Simulation summary

We ran r²SCAN on Zr3SnO8 in P1, no. 1 and found that its Wulff area fraction of the main facet family is 23 % and its equilibrium crystal shape (ECS) flatness is 1.17. When TiMo3As4 in Pm, no. 6 is calculated with r²SCAN (remark: 49% if the elements aren't told apart), the Wulff area fraction of the main facet family is 29 %.